When RbO₃Cl in P2₁/m, No. 11 is calculated with DFT-HSE06, the avg. NN distance at the Rb site (9 neighbors) is 3.090 Å.